First-principles data

Compound & Symmetry & Functional & Result \\
\hline
Ba4Au9In13 & P-6m2 & r2SCAN meta-GGA & mean Bader charge (Ba) 1.30 e; mean Bader charge (Au) -1.10 e; mean Bader charge (In) 0.36 e \\
rhombohedral potassium calcium neptunium oxide KCa2NpO6 & R3 & r2SCAN meta-GGA & mean Bader charge (K) 0.85 e; mean Bader charge (Ca) 1.61 e; mean Bader charge (Np) 2.88 e; mean Bader charge (O) -1.16 e \\
triclinic C13H9ClCu2N4 & P-1 & r²SCAN+rVV10 & mean Bader charge (Cu) 0.67 e; mean Bader charge (C) 0.22 e; mean Bader charge (N) -1.05 e; mean Bader charge (H) 0.08 e; mean Bader charge (Cl) -0.71 e \\
tetragonal Ti2Ni2Rh intermetallic & P4/mbm & r2SCAN meta-GGA & mean Bader charge (Ti) 1.45 e; mean Bader charge (Ni) -0.98 e; mean Bader charge (Rh) -0.93 e \\
cubic silver chromium tin selenide AgCr4SnSe8 & F-43m & r2SCAN meta-GGA & mean Bader charge (Ag) 0.35 e; mean Bader charge (Cr) 1.26 e; mean Bader charge (Sn) 1.09 e; mean Bader charge (Se) -0.81 e \\
Sr4CrMoO8 & C2/m & r²SCAN+U & mean Bader charge (Sr) 1.59 e; mean Bader charge (Cr) 1.88 e; mean Bader charge (Mo) 2.58 e; mean Bader charge (O) -1.35 e \\
orthorhombic Ag14ZnIn intermetallic & Amm2 & r2SCAN meta-GGA & mean Bader charge (Ag) -0.04 e; mean Bader charge (Zn) 0.23 e; mean Bader charge (In) 0.40 e \\
hexagonal magnesium ruthenium germanide Mg2RuGe & P63/mmc & r2SCAN meta-GGA & mean Bader charge (Mg) 1.51 e; mean Bader charge (Ru) -2.40 e; mean Bader charge (Ge) -0.62 e \\
tetragonal barium zinc silicide BaZn2Si2 & I4/mmm & r2SCAN meta-GGA & mean Bader charge (Ba) 1.22 e; mean Bader charge (Zn) 0.09 e; mean Bader charge (Si) -0.70 e \\
monoclinic tungsten manganese boride WMnB & C2/m & r2SCAN meta-GGA & mean Bader charge (W) 0.51 e; mean Bader charge (Mn) 0.33 e; mean Bader charge (B) -0.84 e \\
monoclinic CuNi(SO4)2 & P21/c & r²SCAN+U & mean Bader charge (Cu) 1.36 e; mean Bader charge (Ni) 1.47 e; mean Bader charge (S) 4.10 e; mean Bader charge (O) -1.38 e \\
monoclinic rubidium mercury thorium iodide Rb2Hg2ThI6 & C2/m & r²SCAN+rVV10 & mean Bader charge (Rb) 0.84 e; mean Bader charge (Hg) -0.06 e; mean Bader charge (Th) 2.24 e; mean Bader charge (I) -0.64 e \\
La2RhPd4Sb3 & P-4m2 & r2SCAN meta-GGA & mean Bader charge (La) 1.61 e; mean Bader charge (Rh) -0.48 e; mean Bader charge (Pd) -0.64 e; mean Bader charge (Sb) -0.07 e \\
monoclinic Ag2ZnSnTe3S & Cm & r²SCAN+rVV10 & mean Bader charge (Ag) 0.22 e; mean Bader charge (Zn) 0.69 e; mean Bader charge (Sn) 1.00 e; mean Bader charge (Te) -0.42 e; mean Bader charge (S) -0.84 e \\
monoclinic Ca4IrSn intermetallic & C2/c & r2SCAN meta-GGA & mean Bader charge (Ca) 1.24 e; mean Bader charge (Ir) -2.36 e; mean Bader charge (Sn) -2.62 e \\
trigonal MnSiF6·6H2O & P-3 & r²SCAN+U+rVV10 & mean Bader charge (Mn) 1.63 e; mean Bader charge (H) 0.64 e; mean Bader charge (Si) 3.41 e; mean Bader charge (O) -1.26 e; mean Bader charge (F) -0.86 e \\